Crystal; Symmetry; Case; Functional; Result; observed
TbW2Si2C; P4/mmm; -; PET-OMat, quasi-harmonic to first order, at constant pressure, on a structure that the potential relaxed and DFT didn't; Cp at 300 K (MLIP) 130.8 J/(mol K); -
ZrIrBi; F-43m, no. 216; -; PBEsol, quasi-harmonic to first order, at constant pressure; molar heat capacity Cp at 300 K using the PBEsol functional 72.6 J/(mol K); -
magnesium hafnate (MgHfO3); R3c, no. 161; -; PBEsol, harmonic; "ratio of upper to lower edge frequency of the lowest phonon band gap (PBEsol, 1 if no gap) 1.33; PBEsol zero-point energy 66.6 meV atom⁻¹; harmonic lattice entropy at 298 K from PBEsol phonons 91.5 J/(mol K); harmonic lattice specific heat at 298 K computed with the PBEsol functional 95.5 J/(mol K)"; -
Li5O(OH)3; Ama2, no. 40; -; r2SCAN, harmonic, at constant volume; harmonic phonon specific heat Cph at 298 K using the r2SCAN functional 185 J/(mol K); -
Li2CrO3; Fddd, no. 70; -; harmonic phonons (r2SCAN+U, with PBEsol+U's Born charges); "first phononic bandgap edge ratio f_upper/f_lower from r2SCAN+U (1 when there is no gap) 1; r2SCAN+U ZPE 75.1 meV atom⁻¹; vibrational entropy at 298 K (r2SCAN+U) 85.2 J/(mol K); r2SCAN+U harmonic constant-volume heat capacity at 298 K 108.6 J/(mol K)"; -
K2HfS3; P63/mcm, no. 193; -; r2SCAN+rVV10, harmonic; "high-to-low edge ratio of the lowest-lying vibrational band gap at the r2SCAN level (1 if no gap opens) 1; vibrational zero-point energy at the r²SCAN level 32.0 meV atom⁻¹; lattice vibrational entropy (r2SCAN, T = 298 K) 203.4 J/(mol K); harmonic phonon specific heat Cph at 298 K using the r2SCAN functional 139.8 J/(mol K)"; -
double perovskite Ba2ScNbO6; -; -; r2SCAN, harmonic; "high-to-low edge ratio of the lowest-lying vibrational band gap at the r2SCAN level (1 if no gap opens) 1.06; vibrational zero-point energy at the r²SCAN level 55.7 meV atom⁻¹; lattice vibrational entropy (r2SCAN, T = 298 K) 231 J/(mol K); frequency of the octahedral tilting phonon from r2SCAN (imaginary values given as negative) 109 cm-1"; -
K2BeVF6; Fm-3m; element: Be; PBEsol, harmonic; "PBEsol zero-point energy 47.4 meV atom⁻¹; harmonic lattice entropy at 298 K from PBEsol phonons 245 J/(mol K); harmonic lattice specific heat at 298 K computed with the PBEsol functional 216 J/(mol K); average Be vibrational frequency (PBEsol) 362 cm-1; one-dimensional root mean square displacement of beryllium atoms at 298 K (PBEsol) 0.125 Å"; -
BaCu2S2; P-3m1; -; a learned potential, quasi-harmonic to first order, at constant pressure, on a structure that the potential relaxed and DFT didn't; Cp at 300 K (MLIP) 124.5 J/(mol K); -
B20 PtGa; -; -; PET-OMAD-S (machine-learned potential); "lowest Γ-point phonon frequency excluding acoustic modes (imaginary reported as negative) 68.24 cm-1; linear CTE α_avg (300 K) 12.88 10⁻⁶/K; mean Gruneisen parameter ⟨γ⟩ (300 K) 2.583; constant-pressure heat capacity at 300 K 49.44 J/(mol K); entropy at 298.15 K 78.18 J/(mol K)"; -
CuAu-ordered Ga2AsSb; P-4m2; -; PET-OMAD-S (machine-learned potential); entropy at 298.15 K 144.96 J/(mol K); -
Ti4VSi3; I4/mcm; -; PBEsol, quasi-harmonic to first order, at constant pressure; molar heat capacity Cp at 300 K using the PBEsol functional 180.0 J/(mol K); -
rock-salt SrTe; Fm-3m; -; GGA-PBEsol; "linear CTE α_avg (300 K) 15.26 10⁻⁶/K; mean Gruneisen parameter ⟨γ⟩ (300 K) 1.455; constant-pressure heat capacity at 300 K 49.90 J/(mol K); entropy at 298.15 K 91.70 J/(mol K)"; -
Heusler Ni2ZrGa; Fm-3m; -; PBEsol, harmonic; "ratio of upper to lower edge frequency of the lowest phonon band gap (PBEsol, 1 if no gap) 1.15; PBEsol zero-point energy 27.7 meV atom⁻¹; harmonic lattice entropy at 298 K from PBEsol phonons 143.6 J/(mol K); harmonic lattice specific heat at 298 K computed with the PBEsol functional 95.2 J/(mol K)"; -
β-BaZn2P2; -; -; GGA-PBEsol; "lowest Γ-point phonon frequency excluding acoustic modes (imaginary reported as negative) 71.51 cm-1; linear CTE α_avg (300 K) 16.88 10⁻⁶/K; mean Gruneisen parameter ⟨γ⟩ (300 K) 1.640; constant-pressure heat capacity at 300 K 120.10 J/(mol K); entropy at 298.15 K 177.95 J/(mol K)"; -
Y3ScSb4; Pm-3m, no. 221; -; PET-OMAD-S (machine-learned potential); "linear CTE α_avg (300 K) 10.86 10⁻⁶/K; mean Gruneisen parameter ⟨γ⟩ (300 K) 1.395; constant-pressure heat capacity at 300 K 195.44 J/(mol K); entropy at 298.15 K 313.76 J/(mol K)"; -
Li2PbTeO6; R3, no. 146; element: Te; PBEsol, harmonic; "ratio of upper to lower edge frequency of the lowest phonon band gap (PBEsol, 1 if no gap) 1.09; PBEsol zero-point energy 66.4 meV atom⁻¹; harmonic lattice entropy at 298 K from PBEsol phonons 187 J/(mol K); harmonic lattice specific heat at 298 K computed with the PBEsol functional 191 J/(mol K); average Te vibrational frequency (PBEsol) 238 cm-1; one-dimensional root mean square displacement of tellurium atoms at 298 K (PBEsol) 0.057 Å"; -
LaRuB4; Cmmm, no. 65; -; PBEsol, quasi-harmonic to first order, at constant pressure, with the electrons' part, if any; molar heat capacity Cp at 300 K using the PBEsol functional 105.0 J/(mol K); -
ZrNbGaC; P-6m2, no. 187; -; PBEsol, harmonic; "ratio of upper to lower edge frequency of the lowest phonon band gap (PBEsol, 1 if no gap) 1.97; PBEsol zero-point energy 53.4 meV atom⁻¹; harmonic lattice entropy at 298 K from PBEsol phonons 99.6 J/(mol K)"; -
La3Ga; Pm-3m; at: R; PBEsol, harmonic, at constant volume; harmonic lattice specific heat at 298 K computed with the PBEsol functional 98.8 J/(mol K); -
BaLa2O4; P63/mmc; -; r2SCAN, harmonic; "high-to-low edge ratio of the lowest-lying vibrational band gap at the r2SCAN level (1 if no gap opens) 1; vibrational zero-point energy at the r²SCAN level 42.8 meV atom⁻¹; lattice vibrational entropy (r2SCAN, T = 298 K) 201.6 J/(mol K)"; -
fluorite-type ScH2; Fm-3m; -; PET-OMAD-S (machine-learned potential); "lowest Γ-point phonon frequency excluding acoustic modes (imaginary reported as negative) 1045 cm-1; linear CTE α_avg (300 K) 7.251 10⁻⁶/K; mean Gruneisen parameter ⟨γ⟩ (300 K) 1.097; constant-pressure heat capacity at 300 K 30.30 J/(mol K); entropy at 298.15 K 28.017 J/(mol K)"; -
cadmium sulfide (CdS); Cmc21, no. 36; -; GGA-PBEsol; "linear CTE α_avg (300 K) 2.974 10⁻⁶/K; mean Gruneisen parameter ⟨γ⟩ (300 K) 0.355; constant-pressure heat capacity at 300 K 46.32 J/(mol K); entropy at 298.15 K 73.04 J/(mol K)"; "CdS (P63mc): Grüneisen parameter 0.61 (298 K); CdS (wurtzite, P63mc): linear thermal expansion coefficient 4 10⁻⁶/K, heat capacity 47.4 J/(mol K) (298 K), standard entropy 71 J/(mol K) (298 K)"
LiHo2Al; Fm-3m, no. 225; -; PET-OMat, quasi-harmonic to first order, at constant pressure (on a structure that the potential relaxed and DFT didn't); Cp at 300 K (MLIP) 94.4 J/(mol K); -